First-principles data

Ir2 Mo1 [I4₁/amd]; r2SCAN meta-GGA; volume of the conventional unit cell (24 atoms) 349.1 Å³; volume per atom 14.55 Å³
HfZrTi2Si4 [Pm]; DFT (PBEsol); cell volume (8 atoms) 126.0 Å³
C2 P1 Sb1 Ti4 [P6̄m2]; DFT (PBEsol); unit cell volume (8 atoms) 106.9 Å³; volume per atom 13.36 Å³
Hg2 Se1 Te1 [P4̄m2]; DFT (PBEsol); unit cell volume 129.8 Å³; number of formula units Z 1; volume per atom 32.45 Å³
Ag1 K2 Na1 O2 [P4̄m2]; OFR2; cell volume 99.15 Å³; number of formula units Z 1
Hf3RhAu2Al3 [P-62m]; r2SCAN meta-GGA; cell volume V 159.1 Å³; number of atoms in the cell 9
Al3 Ca3 Ge2 Zn1 [P6̄2m]; DFT (PBEsol); unit-cell volume 183.0 Å³; number of formula units Z 1; volume per atom 20.34 Å³
B1 In4 P1 Sb4 [R3m]; SevenNet-l3i5 (machine-learned potential); unit-cell volume (hexagonal axes, Z = 3) 947.4 Å³
Sb4Te3 [R-3m]; DFT-LDA; cell volume (hexagonal axes, 21 atoms) 635.7 Å³
YNI [C2/m]; r²SCAN+rVV10; unit-cell volume 281.5 Å³; number of formula units Z 4
Mn2 Nb1 [P6₃/mmc]; PET-OMat (a learned potential that was trained on PBE), at its own relaxed structure and not DFT's; cell volume V (Z = 4) 158.3 Å³
Pd2Al [Pnma]; MEAM (force field); volume of the conventional unit cell (Z = 4) 163.3 Å³
Br1 Cl3 K1 Pd1 Tl1 [Pm]; rVV10; unit cell volume 213.0 Å³; number of atoms in the cell 7; volume per atom 30.42 Å³
Lu5 N20 Pd4 Zr10 [C2/m]; r2SCAN meta-GGA; conventional cell volume 1081 Å³; number of atoms in the cell 78
molybdenum tetrabromide (MoBr₄) [Cmc2₁]; r²SCAN+U+rVV10; unit cell volume 1162 Å³; number of atoms in the cell 40; volume per atom 29.06 Å³
BaMgHg2 [P4/mmm]; r²SCAN+rVV10; cell volume 106.4 Å³; number of formula units Z 1
Hf1 N8 Si5 [Pm]; DFT-LDA; cell volume V 157.5 Å³; number of atoms in the cell 14
Ag2 Na1 O9 Ta3 [P3̄m1]; r²SCAN-L; unit cell volume (15 atoms) 187.2 Å³; volume per atom 12.48 Å³
N2 Na1 Nb1 [P2/c]; HSE06 hybrid DFT; conventional cell volume 96.64 Å³; number of atoms in the cell 8
Am1 Cu1 Ra1 S3 [Cmcm]; r2SCAN meta-GGA; volume of the conventional unit cell (24 atoms) 595.0 Å³
Al2 As3 Ga3 Sb2 [Cm]; DFT (PBEsol); cell volume V (20 atoms) 499.9 Å³
O4 Sc1 W1 [Cmmm]; HSE06 hybrid DFT; unit cell volume (12 atoms) 137.9 Å³; volume per atom 11.50 Å³
Mo1 V3 [Fm3̄m]; DFT (PBEsol); conventional cell volume (16 atoms) 216.0 Å³
Ga2 Ir2 La1 [I4/mmm]; AM05+U; unit cell volume 183.0 Å³; number of atoms in the cell 10; volume per atom 18.30 Å³
In1 Mg2 Na1 S3 Se1 [Cm]; HSE06 hybrid DFT; unit-cell volume (Z = 2) 407.8 Å³
CaPt2Zn3 [P6/mmm]; r2SCAN meta-GGA; volume of the unit cell 104.0 Å³; number of formula units Z 1
rock-salt silicon carbide; DFT (PBEsol); volume of the unit cell 66.18 Å³; number of atoms in the cell 8; volume per atom 8.273 Å³
Al7 Co1 Gd8 O24 [P1̄]; HSE06 hybrid DFT; unit-cell volume 414.0 Å³; number of atoms in the cell 40
Mg1 S2 Zn1 [Cm]; r2SCAN meta-GGA; volume of the unit cell 505.3 Å³; number of formula units Z 6; volume per atom 21.05 Å³
C₈H₇F₃O₆PbS [P1̄]; r²SCAN+rVV10; unit cell volume 573.6 Å³; number of atoms in the cell 52
cubic thallium manganese chloride; r²SCAN+U+rVV10; cell volume V (Z = 1) 124.2 Å³
calcium oxalate (CaC₂O₄) [Pmna]; r2SCAN meta-GGA; volume of the conventional unit cell 437.1 Å³; number of atoms in the cell 28